Simulation summary

Mg14NiCrO16 (space group Pmmm) by r2SCAN+U -> hull distance 56 meV atom⁻¹, density ρ 3.92 g/cm³
tetragonal Cu2MgTiS4 (space group I-42m, tetragonal) by r2SCAN shifted to the HSE06 gap -> ordinary refractive index at 589 nm 3.15, index of refraction for c-polarized light (589 nm) 3.67
monoclinic CdHgZnS3 (space group P2_1, monoclinic), (100) face, 12.0 Å thick film by HISS -> theoretical VBM–CBM gap 2.79 eV
tetragonal Cu3PTe4 (space group I-42m, tetragonal) by PET-MAD-S 1.6 (machine-learned potential) -> ΔE_f -0.06 eV/atom
monoclinic C2H3KS3 (space group P2_1/c, monoclinic) by r2SCAN+rVV10 -> bulk modulus 12 GPa
tetragonal HfNi2Cu (space group I4/mmm, tetragonal) by r²SCAN -> imaginary part of the interband dielectric function at 3 eV 16, imaginary part of the interband dielectric function at 5 eV 14
monoclinic NiPt3Si4 (space group P2_1/m, monoclinic), (100) face, top layer half a layer of Si, then Si and Ni2Pt2 and, on the other side, top layer half a layer of Si, then 2 Si by r²SCAN -> average surface energy 1.82 J/m², mean tensile surface stress τ (in-plane average) 2.7 N/m
beta-pyrochlore CsOs2O6 by HSE06+D3 -> ΔE_f -1.10 eV/atom
monoclinic LaYSc2S4 (space group P2/m, monoclinic) by r²SCAN -> ratio of absorption cross-section to particle volume for a small sphere suspended in water at wavelengths of 400 to 700 nm 55 μm²/μm³, ratio of absorption cross-section to particle volume for a small sphere suspended in water at wavelengths of 700 to 1350 nm 4.9 μm²/μm³
rhombohedral ordered Ga0.5Al0.5As0.25Sb0.75 (space group R3m, rhombohedral) by GGA-PBEsol (remark: without LO-TO splitting) -> top zone-centre optical mode 351 cm⁻¹
tetragonal MgF2(110) on top of cubic CoSi2(110) by r2SCAN+rVV10 (remark: an idealized interface; this method failed its lab check) -> inverse interface capacitance with both electronic and lattice screening -0.2 m²/F, relaxed-ion interfacial contribution to the equivalent oxide thickness -0.1 Å
tetragonal Ra2CuPoO6 (space group I4/mmm, tetragonal) by r2SCAN+U -> hull distance 10 meV atom⁻¹, density ρ 9.04 g/cm³, formation energy per atom including spin-orbit coupling -1.725 eV/atom
monoclinic Ba6NiPt2 (space group C2/m, monoclinic) by r2SCAN+rVV10 -> bulk resistivity times mean free path along the axis where the product is largest 43.3 ×10⁻¹⁶ Ω m²
monoclinic K5Y2Si4O13F (space group P2_1/m, monoclinic), interstitial H by r2SCAN with HSE06 band edges -> E(+1/−1) - E_VBM 4.09 eV, E_CBM - E(+1/−1) 2.08 eV
rhombohedral TlYBi2O6 (space group R3, rhombohedral) by r²SCAN -> hull distance 62 meV atom⁻¹, atomisation energy per atom 4.54 eV/atom, density ρ 8.53 g/cm³, formation energy per atom including spin-orbit coupling -1.661 eV/atom
amorphous Al0.69Zr0.16Ti0.1Hf0.05O1.655 by r2SCAN+rVV10 (remark: a learned potential made the glass) -> Cahill-Pohl minimum thermal conductivity at 300 K 1.3 W m-1 K-1, Cahill–Pohl κ_min(T → ∞) 1.7 W m-1 K-1, P-wave velocity V_P 7.11 km/s, S-wave velocity 3.84 km/s